DFT results

* orthorhombic VRuSi (space group Ima2): DFT-r2SCAN n(V 3d) per atom summed over filled states 3.9, normalized first moment of the occupied V 3d projected density of states about E_F -2.05 eV, n(Ru 4d) per atom summed over filled states 7.4, normalized first moment of the occupied Ru 4d projected density of states about E_F -3.11 eV, n(Si 3p) per atom summed over filled states 2.9, normalized first moment of the occupied Si 3p projected density of states about E_F -4.07 eV
* monoclinic InPuBr4 (space group C2/c): r2SCAN+U n(In 5s) per atom summed over filled states 1.9, barycentre of the filled part of the In 5s band referenced to the valence band edge E_v -2.21 eV, n(In 5p) per atom summed over filled states 0.8, n(Pu 6d) per atom summed over filled states 1.8, n(Pu 5f) per atom summed over filled states 5.2, barycentre of the filled part of the Pu 5f band referenced to the valence band edge E_v -0.99 eV
* tetragonal Ba5BiSbO2 (space group P4/mmm): r2SCAN+rVV10 n(Sb 5s) per atom summed over filled states 1.8, barycentre of the filled part of the Sb 5s band referenced to the valence band edge E_v -7.82 eV, n(Sb 5p) per atom summed over filled states 4.8, barycentre of the filled part of the Sb 5p band referenced to the valence band edge E_v -1.03 eV, n(O 2p) per atom summed over filled states 5.3, barycentre of the filled part of the O 2p band referenced to the valence band edge E_v -2.52 eV
* trigonal InCrVF6 (space group P312): r2SCAN+U n(In 5s) per atom summed over filled states 1.9, barycentre of the filled part of the In 5s band referenced to the valence band edge E_v -2.67 eV, n(In 5p) per atom summed over filled states 0.3, barycentre of the filled part of the In 5p band referenced to the valence band edge E_v -6.45 eV, n(Cr 3d) per atom summed over filled states 3.9, barycentre of the filled part of the Cr 3d band referenced to the valence band edge E_v -4.56 eV
* triclinic ThV2O7·2H2O (space group P-1): DFT-r2SCAN n(O 2p) per atom summed over filled states 4.8, barycentre of the filled part of the O 2p band referenced to the valence band edge E_v -2.10 eV, n(H 1s) per atom summed over filled states 0.3, barycentre of the filled part of the H 1s band referenced to the valence band edge E_v -6.51 eV
* monoclinic Sr2H3B5O11 (space group C2): DFT-r2SCAN n(H 1s) per atom summed over filled states 0.3, barycentre of the filled part of the H 1s band referenced to the valence band edge E_v -5.41 eV, n(B 2p) per atom summed over filled states 1.1, barycentre of the filled part of the B 2p band referenced to the valence band edge E_v -5.01 eV, n(O 2p) per atom summed over filled states 5.0, barycentre of the filled part of the O 2p band referenced to the valence band edge E_v -2.66 eV
* FrAs2Se4 (space group P-1): r2SCAN+rVV10 n(As 4s) per atom summed over filled states 1.9, barycentre of the filled part of the As 4s band referenced to the valence band edge E_v -10.24 eV, n(As 4p) per atom summed over filled states 2.8, n(Se 4p) per atom summed over filled states 4.4, barycentre of the filled part of the Se 4p band referenced to the valence band edge E_v -2.32 eV
* monoclinic Ag2TeO5 (space group Cc): DFT-r2SCAN n(Ag 4d) per atom summed over filled states 9.5, barycentre of the filled part of the Ag 4d band referenced to the valence band edge E_v -2.82 eV, n(Te 5s) per atom summed over filled states 0.7, barycentre of the filled part of the Te 5s band referenced to the valence band edge E_v -10.32 eV, n(Te 5p) per atom summed over filled states 1.3, barycentre of the filled part of the Te 5p band referenced to the valence band edge E_v -6.18 eV
* Hf6MnGa2 (space group P-62m): DFT-r2SCAN n(Hf 5d) per atom summed over filled states 3.0, normalized first moment of the occupied Hf 5d projected density of states about E_F -1.70 eV, n(Mn 3d) per atom summed over filled states 5.8, normalized first moment of the occupied Mn 3d projected density of states about E_F -2.40 eV, n(Ga 4s) per atom summed over filled states 1.1, normalized first moment of the occupied Ga 4s projected density of states about E_F -6.63 eV
* monoclinic Li2MgTi9O20 (space group Pm): DFT-r2SCAN n(Ti 3d) per atom summed over filled states 1.9, barycentre of the filled part of the Ti 3d band referenced to the valence band edge E_v -3.03 eV, n(O 2p) per atom summed over filled states 4.9, barycentre of the filled part of the O 2p band referenced to the valence band edge E_v -2.20 eV
* AlB2-type ytterbium diboride: DFT-r2SCAN n(Yb 5d) per atom summed over filled states 1.9, normalized first moment of the occupied Yb 5d projected density of states about E_F -3.91 eV, n(Yb 4f) per atom summed over filled states 13.4, normalized first moment of the occupied Yb 4f projected density of states about E_F -0.72 eV, n(B 2p) per atom summed over filled states 2.4, normalized first moment of the occupied B 2p projected density of states about E_F -2.97 eV
* C10H10ClFN2OS (space group P-1): r2SCAN+rVV10 n(N 2p) per atom summed over filled states 3.6, barycentre of the filled part of the N 2p band referenced to the valence band edge E_v -6.43 eV, n(S 3p) per atom summed over filled states 4.4, barycentre of the filled part of the S 3p band referenced to the valence band edge E_v -1.36 eV, n(Cl 3p) per atom summed over filled states 5.2, barycentre of the filled part of the Cl 3p band referenced to the valence band edge E_v -2.68 eV
* monoclinic Y2PdGe2 (space group C2/m): DFT-r2SCAN n(Ge 4p) per atom summed over filled states 3.0, normalized first moment of the occupied Ge 4p projected density of states about E_F -2.82 eV
* Gd3Y13O24 (space group C2): DFT-r2SCAN n(O 2p) per atom summed over filled states 4.9, barycentre of the filled part of the O 2p band referenced to the valence band edge E_v -1.47 eV
* monoclinic C14H16N2S4 (space group C2/c): r2SCAN+rVV10 n(S 3p) per atom summed over filled states 3.9, barycentre of the filled part of the S 3p band referenced to the valence band edge E_v -2.78 eV
* monoclinic CsTlWS4 (space group P2_1/m): r2SCAN+rVV10 n(S 3p) per atom summed over filled states 4.6, barycentre of the filled part of the S 3p band referenced to the valence band edge E_v -1.85 eV
* rhombohedral Ca3SnI8 (space group R-3m): r2SCAN+rVV10 n(Sn 5s) per atom summed over filled states 2.0, barycentre of the filled part of the Sn 5s band referenced to the valence band edge E_v -5.26 eV, n(Sn 5p) per atom summed over filled states 1.7, n(I 5p) per atom summed over filled states 5.6, barycentre of the filled part of the I 5p band referenced to the valence band edge E_v -1.98 eV
* hexagonal NpGa2 (space group P6/mmm): DFT-r2SCAN n(Np 6d) per atom summed over filled states 2.3, normalized first moment of the occupied Np 6d projected density of states about E_F -2.13 eV, n(Np 5f) per atom summed over filled states 4.0, normalized first moment of the occupied Np 5f projected density of states about E_F -0.83 eV, n(Ga 4s) per atom summed over filled states 0.9, normalized first moment of the occupied Ga 4s projected density of states about E_F -6.88 eV
* Ti6CO2N3 (space group C2/m): DFT-r2SCAN n(N 2p) per atom summed over filled states 4.2, normalized first moment of the occupied N 2p projected density of states about E_F -5.86 eV
* Yb(NH2)2 (space group I41/amd): DFT-r2SCAN n(H 1s) per atom summed over filled states 0.4, normalized first moment of the occupied H 1s projected density of states about E_F -9.42 eV
* hexagonal Mg3PtAl3Si2 (space group P-62m): DFT-r2SCAN n(Pt 5d) per atom summed over filled states 9.1, normalized first moment of the occupied Pt 5d projected density of states about E_F -4.29 eV, n(Al 3p) per atom summed over filled states 2.5, normalized first moment of the occupied Al 3p projected density of states about E_F -4.09 eV, n(Si 3p) per atom summed over filled states 3.7, normalized first moment of the occupied Si 3p projected density of states about E_F -2.93 eV
* tetragonal LaSc2Ag2 (space group P4/mbm): DFT-r2SCAN n(La 5d) per atom summed over filled states 2.7, normalized first moment of the occupied La 5d projected density of states about E_F -1.19 eV, n(La 4f) per atom summed over filled states 0.1, normalized first moment of the occupied La 4f projected density of states about E_F -0.99 eV, n(Sc 3d) per atom summed over filled states 1.7, normalized first moment of the occupied Sc 3d projected density of states about E_F -1.26 eV
* orthorhombic Ce3CrN6 (space group Cmc2_1): DFT-r2SCAN n(N 2p) per atom summed over filled states 3.8, barycentre of the filled part of the N 2p band referenced to the valence band edge E_v -2.02 eV
* V4Cr2C3S3 (space group C2/c): DFT-r2SCAN n(S 3p) per atom summed over filled states 4.6, normalized first moment of the occupied S 3p projected density of states about E_F -5.15 eV